{"compound": "TaGe", "space_group": "#71", "method": "r2SCAN", "Fermi-level DOS projected onto Ta 5d orbitals (per eV per Ta atom)": 0.36, "Fermi-level DOS projected onto Ge 4s orbitals (per eV per Ge atom)": 0.004, "Fermi-level DOS projected onto Ge 4p orbitals (per eV per Ge atom)": 0.046}
{"compound": "BaSrPdO3", "space_group": "#12", "system": "conduction-band electrons", "method": "HSE06+SOC", "thermopower S with 1e+18 carriers/cm³ at 300 K [uV/K]": -583, "thermopower S with 1e+19 carriers/cm³ at 300 K [uV/K]": -387, "thermopower S with 1e+20 carriers/cm³ at 300 K [uV/K]": -202, "thermopower S with 1e+21 carriers/cm³ at 300 K [uV/K]": -43}
{"compound": "Y3TaO7", "space_group": "#20", "system": "substitutional Fe on the Ta site", "method": "r²SCAN with HSE06 band edges", "remark": "further charges may be stable", "ZPL of the conduction-band-to-defect transition (initial charge state -1) [eV]": 3.07, "dFC (electron capture, initial charge state -1) [eV]": 1.49, "average phonon energy ⟨ħω⟩ for electron trapping at a defect of charge -1 [meV]": 67, "free-to-bound emission peak (radiative electron capture, initial q = -1) [eV]": 1.57, "FWHM at 300 K of the luminescence from electron capture by a centre of charge -1 [eV]": 0.80}
{"compound": "RhNi3", "space_group": "#139", "system": "lattice fixed to that of CoNi3", "method": "HSE06", "spin polarization P close to the Fermi level [%]": -48.87, "maximum spin magnetic moment on a single atom [μ_B]": 1.045}
{"compound": "(0001)-oriented CaAl2SiN4 surface", "space_group": "#152", "method": "r2SCAN", "remark": "may be polar", "γ_surf [J/m²]": 2.78}
{"compound": "GaAl2BN4", "space_group": "#82", "system": "pressurized to 8 GPa", "method": "PBEsol", "mean atomic volume [Å³ per atom]": 9.1}
{"compound": "Sr3OS2", "space_group": "#164", "method": "LDA", "lowest zone-center optical phonon frequency (negative if imaginary) [cm-1]": 89.61}
{"compound": "Li2BaSiSe4", "space_group": "#121", "method": "r²SCAN+rVV10", "maximum phonon frequency [cm-1]": 446, "highest zone-center longitudinal optical phonon frequency [cm-1]": 441, "average phonon frequency [cm-1]": 193, "ΘD from the first moment of the phonon DOS [K]": 371, "largest phonon DOS gap [cm-1]": 69, "vibrational energy at 0 K [meV/atom]": 35.9}
{"compound": "perovskite calcium zirconium sulfide", "system": "substitutional Cl on the S site, 4c site (0.46, 0.25, 0.63), most favorable growth conditions for this defect", "method": "r²SCAN with HSE06 band edges", "formation energy E_f of the defect with charge +1 for a Fermi level at the top of the valence band [eV]": -1.31, "formation energy E_f of the defect with charge 0 for a Fermi level at the top of the valence band [eV]": 0.72}
{"compound": "CoTiNbO6", "space_group": "P42nm", "method": "HSE06", "calculated band gap [eV]": 2.64}
{"compound": "Ta6PdRhPt4", "space_group": "#139", "method": "HSE06", "mean atomic volume [Å³ per atom]": 15.9}
{"compound": "Ni2MnTi3(PO4)6", "space_group": "#146", "method": "r²SCAN+U shifted to the HSE06 gap", "static refractive index n(0)": 1.85, "ion-clamped dielectric constant": 3.43, "589 nm refractive index": 1.93, "long-wavelength refractive-index anisotropy": 0.015, "Δn at 589 nm": 0.010, "direct absorption onset at α = 1 μm⁻¹ [eV]": 2.30}
{"compound": "MgHgZn2Se4", "space_group": "I-42m", "system": "holes", "method": "r²SCAN+SOC", "largest ratio of power factor to scattering time at 300 K [×10¹⁰ W/(m K² s)]": 7.9, "largest ratio of power factor to scattering time at 600 K [×10¹⁰ W/(m K² s)]": 29, "largest ratio of power factor to scattering time at 900 K [×10¹⁰ W/(m K² s)]": 53}
{"compound": "(011)-oriented Ag2ZnAlF7 surface", "space_group": "#74", "system": "2 F termination above F, from the bulk band edges", "method": "HSE06", "conduction band minimum below the vacuum level [eV]": 4.52}
{"compound": "Li4Cl3Br", "space_group": "#221", "system": "(001) biaxial strain, ε = +1.2%", "method": "r2SCAN", "remark": "without LO-TO splitting", "ω_max(Γ) [cm-1]": 310}
{"compound": "Sr3LuIrO6", "space_group": "#167", "system": "gap: HSE06, wavelength: 285, period: 100, width: 30, height: 150", "method": "r²SCAN with the gap of HSE06, with independent particles", "thin-film refractive index (n) at λ = 285 nm": 2.46, "thin-film extinction coefficient (k) at λ = 285 nm": 0.36}
{"compound": "Np(SeO3)2", "space_group": "P21/c", "method": "r2SCAN", "ΔE_hull [meV/atom]": 0.0, "energy of cohesion [eV atom⁻¹]": 4.71, "D_calc [g cm⁻³]": 6.13, "formation energy with SOC [eV atom⁻¹]": -1.768}
{"compound": "CuRh3O6", "space_group": "#65", "method": "r²SCAN+U", "Fermi-level DOS projected onto Cu 3d orbitals (per eV per Cu atom)": 0.021, "Fermi-level DOS projected onto Rh 4d orbitals (per eV per Rh atom)": 0.83, "Fermi-level DOS projected onto O 2p orbitals (per eV per O atom)": 0.27}
{"compound": "Er3Fe5O12 garnet", "method": "r²SCAN+U", "opposite-spin valence band edge below the VBM [eV]": 0.09, "energy of the other spin channel's band edge above the conduction band minimum [eV]": 0.59}
{"compound": "Rh2AuBi2", "space_group": "#127", "method": "r2SCAN", "volume-normalised absorption cross-section of a small spherical particle in water over 400–700 nm [μm²/μm³]": 12, "volume-normalised absorption cross-section of a small spherical particle in water over 700–1350 nm [μm²/μm³]": 4.7}
{"compound": "NiPd3Si4", "space_group": "#11", "system": "T/K = 300", "method": "r2SCAN", "cubic force at classical thermal amplitudes (% of harmonic)": 19, "percentage of the inverse lifetime of heat-carrying phonons due to four-phonon collisions": 5, "coherences' conductivity κC as a percentage of total lattice thermal conductivity": 5}
{"compound": "C12H20N2O6", "space_group": "#2", "method": "HSE06", "calculated min. direct gap [eV]": 6.23, "calculated Eg (with SOC) [eV]": 6.15}
{"compound": "MgHg2Zn2Te5", "space_group": "#160", "method": "PET-OMat-S (machine-learned potential)", "lowest zone-center optical phonon frequency (negative if imaginary) [cm-1]": 18.12, "mean phonon thermal conductivity κph at a temperature of 300 K [W m-1 K-1]": 1.503, "lattice contribution to the thermal conductivity normal to the c axis at 300 K [W m-1 K-1]": 1.782, "κph ∥ c at 300 K [W m-1 K-1]": 0.946, "Tr(κL)/3 at 300 K with zero isotopic mass variance [W m-1 K-1]": 1.518}
{"compound": "K2MoBr5Cl", "space_group": "#5", "method": "r²SCAN+U+rVV10", "remark": "has imaginary modes", "maximum imaginary frequency in the phonon spectrum (given as negative) [cm-1]": -37, "maximum phonon frequency [cm-1]": 339, "highest zone-center longitudinal optical phonon frequency [cm-1]": 339}